Au₃CaZn₃ in P6₃/m, hexagonal, (0001) surface, 10.5 Å film by DFT-HSE06 (remark: doubtful: it includes the strain energy of another functional's geometry) → E_surf 0.82 J/m²
Ag₃CuGe₄La₁₂S₂₈ in P3, trigonal, (011̄2) surface by DFT-r2SCAN (remark: may be polar) → E_surf 0.73 J/m²
Bi₆O₁₂W in R3̄, rhombohedral, (145̄0) surface, terminated by 2 Bi (out of Bi₆WO₄), with 2 O, 2 O, Bi₄WO₄ (out of Bi₆WO₄) and 2 O beneath by DFT-r2SCAN → E_surf 0.30 J/m²
Al₆AuSi₄Y₂ in R3̄m, rhombohedral, (101̄1) surface, Y-terminated, with Al beneath by DFT-r2SCAN → E_surf 1.22 J/m²
Au₃Cu₄Li in P4/mmm, tetragonal, (112) surface by DFT-r2SCAN → E_surf 1.09 J/m²
BaLa₂Se₄ in I4̄2d, tetragonal, (211) surface by DFT-r2SCAN → E_surf 0.61 J/m²
Mo₂V in Cmcm, orthorhombic, (010) surface, 6.5 Å film by DFT-HSE06 (remark: doubtful: it includes the strain energy of another functional's geometry) → E_surf 3.44 J/m²
Mg₅Pd₆Zr in Immm, orthorhombic, (011) surface, terminated by half a plane of Mg, with Pd, Mg, Pd, Mg, Pd and Zr beneath by DFT-r2SCAN → E_surf 1.33 J/m²
Co₃Cu₃Ta₂ in Cm, monoclinic, (010) surface, 9.0 Å film by DFT-HSE06 (remark: doubtful: it includes the strain energy of another functional's geometry) → E_surf 2.65 J/m²
AsInSn₂ in Pmmn, orthorhombic, (101) surface by r2SCAN+rVV10 → E_surf 0.71 J/m²
Se in Pm-3m, (111) surface, 16.1 Å film by WC → E_surf 0.54 J/m² [observed: Se (P3121): mean surface energy = 0.291 J/m² (sessile drop)]
ordered Mg₀.₅Zn₁.₅PtO₄ in Cmm2, orthorhombic, (201) surface by DFT-r2SCAN (remark: may be polar) → E_surf 1.36 J/m²
NiRuSc in Imma, orthorhombic, (013) surface, no spin by DFT-r2SCAN → E_surf 2.19 J/m²
SrMgGaGe2 in I-4m2, (100) surface, 6.5 Å film by DFT-PBEsol → E_surf 0.86 J/m²
ScCoAl in Amm2, (111) surface by DFT-r2SCAN → E_surf 1.79 J/m²
CaNi₂Si₂ in I4/mmm, tetragonal, (105) surface, no spin by DFT-r2SCAN → E_surf 1.42 J/m²
In₂SnSrZn in I4mm, tetragonal, (101) surface by DFT-r2SCAN → E_surf 0.61 J/m²
GaNY₃ in Pm3̄m, cubic, (100) surface by DFT-r2SCAN → E_surf 1.14 J/m²
Sr2MgMn2P2O2 in I-4m2, (116) surface by DFT-r2SCAN → E_surf 1.03 J/m²
Fe₄NbPt₅ in P4/mmm, tetragonal, (110) surface, 7.7 Å film by DFT-PBEsol → E_surf 2.57 J/m²
Hf5Al2C3 in R-3m, (01-15) surface by DFT-r2SCAN → E_surf 2.18 J/m²
Cd2Sn2As3P in C2, (201) surface by r2SCAN+rVV10 → E_surf 0.75 J/m²
As₂HfMn₄ in P4₂/mnm, tetragonal, (100) surface, 10.4 Å film by DFT-r2SCAN (remark: doubtful: it includes the strain energy of another functional's geometry) → E_surf 0.89 J/m²
O₇Tl₄V₂ in P3̄m1, trigonal, (0001) surface by DFT-r2SCAN → E_surf 0.21 J/m²
As₂Ta in C2/m, monoclinic, (201̄) surface, As-terminated, with As and Ta beneath by DFT-r2SCAN → E_surf 1.18 J/m²
As₄BaNi₈ in I4/m, tetragonal, (001) surface, no spin by DFT-r2SCAN → E_surf 1.18 J/m²
tetragonal zircon BiO₄V, (100) surface by r2SCAN+rVV10 → E_surf 0.52 J/m²
MoTi₃ in Imma, orthorhombic, (110) surface, 4.5 Å film by DFT-r2SCAN (remark: doubtful: it includes the strain energy of another functional's geometry) → E_surf 2.07 J/m²
Ca3Ga4O9 in Cmm2, (131) surface by DFT-r2SCAN (remark: may be polar) → E_surf 1.20 J/m²
BFe₅Si₂ in I4/mcm, tetragonal, (112) surface by DFT-r2SCAN → E_surf 1.99 J/m²
C₃H₉AsN₆O₄ in P1̄, triclinic, (010) surface, H-terminated, with N beneath by r2SCAN+rVV10 → E_surf 0.21 J/m²
Ca₇Ni₁₃ in P6̄m2, hexagonal, (101̄0) surface by DFT-r2SCAN → E_surf 1.14 J/m²